DFT results

Formula; Space group; Functional; Result
Pb2Bi2Te2Se3; P-3m1; HSE06+D3; "unit cell volume 264.5 Å³; number of formula units Z 1"
Al4NAs3; Amm2; PBEsol; unit cell volume (16 atoms) 306.1 Å³
beta-Si3N4; -; vdW-DF-cx; "unit cell volume 148.7 Å³; number of formula units Z 2"
ZrNbO4; C2/c; r2SCAN; "unit cell volume (24 atoms) 271.4 Å³; volume per atom 11.31 Å³"
pure-silica zeolite A (SiO2); -; r2SCAN; "unit cell volume 1689 Å³; number of atoms in the cell 72"
RaHfO3; Pm-3m; r2SCAN; "unit cell volume 75.05 Å³; number of formula units Z 1"
half-Heusler LuPtSb; -; LDA; "unit cell volume 260.9 Å³; number of formula units Z 4; volume per atom 21.74 Å³"
PtPd4Ag4; I4/mmm; PET-OMAD-S (machine-learned potential); "unit cell volume (Z = 2) 277.3 Å³; volume per atom 15.40 Å³"